With r2SCAN, we obtain for the (001) surface plane of tetragonal Sr₂AlO₄ [I4/mmm] (remark: on (001), next to O) a CH₄ dissociated-state energy with the fragments next to each other (r2SCAN meta-GGA) of -3.60 eV.